Crystal  Symmetry  Method  Curie temperature [K]  Mean field temperature [K]  Curie Weiss temperature [K]  Magnon bandwidth [meV]
Ag3MoI2Cl6  C2/m  DFT (r2SCAN)  186  242  242  221
Ti2CoCu  Fm-3m  DFT (r2SCAN)  454  510  510  192